Simulation summary

[r2SCAN with HSE06 band edges] Hg6Si2O7 (space group C2/m), N on O's site, site 4i at 0.19 0 0.88: zero-phonon line energy E_ZPL for capture of an electron by the defect with charge 0 = 1.43 eV, mean phonon energy E_ph for capture of an electron by the 0 charge state = 48 meV, PL FWHM (300 K, electron capture, initial charge 0) = 0.49 eV
[DFT-PBEsol] Mn2Co3Si (space group P6_3/mmc): magnetic moment per atom = 0.00 μ_B/atom
[DFT-r2SCAN] Nb2Pt9Zn (space group P4/mmm): g(E_F) = 0.21 per eV per atom
[DFT-HSE06] InPbSb (space group R3m), in the unit cell of InSnSb: mean density of states in a window of roughly ±0.2 eV centred on E_F = 0.349 states/eV per atom